half-Heusler ScPtSb (F4̄3m)
functional: DFT-LDA
atomic volume: 20.4 Å3/atom

CaC2-type barium dioxide
functional: r²SCAN, of the electrons alone
birefringence Δn: 0.077
index of refraction (n): 1.838
experiment: refractive index = 1.85 (at 589 nm, greatest principal value)

K7O2Br3 (I4/mmm)
functional: the Bethe-Salpeter equation (on r²SCAN's bands)
E_b^BSE (lowest singlet exciton): 0.658 eV
E(first bright exciton) − E(S_1): 0.000 meV
total oscillator strength f_tot of the first bright exciton: 0.17 per nm³
oscillator strength of the first bright exciton along its strongest polarization direction: 0.3 per nm³
E(S_1) − E(T_1): 21.5 meV

monoclinic ScAlSi₂O₇ (C2)
functional: GGA-PBE
atomic volume: 10.7 Å3/atom

RbBaCrF5 (I4/mmm)
functional: r²SCAN+U+rVV10
D_calc: 4.62 g/cc

hexagonal KMgAs (potassium magnesium arsenide) (P6₃/mmc)
functional: r²SCAN, of the electrons alone, at long wavelengths
birefringence Δn: 0.291
index of refraction (n): 2.480

tetragonal LaYAl₂O₆ (lanthanum yttrium aluminum oxide) (I4̄2m), under biaxial strain of +3% in the (100) plane, other dimensions fixed
functional: GGA-PBE
electron effective mass m*: 0.67 m_e

monoclinic TiPtSe₄ (titanium platinum selenide) (P2₁/m), cell parameters taken from SnPtSe₄
functional: rev-vdW-DF2
remark: doubtful
average DOS within approximately ±0.4 eV of the Fermi level: 0.365 states/eV per atom

orthorhombic dilithium peroxide (Pnnm)
functional: r2SCAN meta-GGA
magnetic moment: 0.00 Bohr magnetons per atom

Ca2PI (R-3m)
functional: r²SCAN+D3(BJ)
theoretical bandgap: 1.98 eV

zinc-blende ZnS, under 5 GPa pressure
functional: PBEsol on HSE06 bands with spin–orbit coupling
orientation-averaged electron mobility at room temperature: 494.1 cm2/V·s
μ_h (300 K, directional average): 59.69 cm2/V·s
experiment: ZnS (cubic, F-43m) at ambient pressure: hole mobility = 0.001 m²/(V s) (298 K); ZnS (sphalerite, F-43m) at ambient pressure: electron mobility = 180 cm²/(V s) (298 K)

tetragonal LaSbSe (P4/nmm)
functional: HSEsol
magnetic moment: 0.00 Bohr magnetons per atom

cubic KFe(CN)₃ (Fm3̄m)
functional: r²SCAN+rVV10
atomic volume: 15.1 Å3/atom

Bi2Sb2Se3Te3 (Pm)
functional: GGA-PBE
heat of formation: -0.24 eV atom⁻¹

orthorhombic InAl₂N₃ (indium aluminum nitride) (Cmc2₁)
functional: HSE06 hybrid DFT
theoretical minimum direct band gap: 3.55 eV
D_calc: 4.94 g/cc
decomposition energy (negative if stable): 34 meV atom⁻¹

tetragonal YScIn₂N₄ (yttrium scandium indium nitride) (P4mm)
functional: GGA-PBEsol
compression modulus: 179 GPa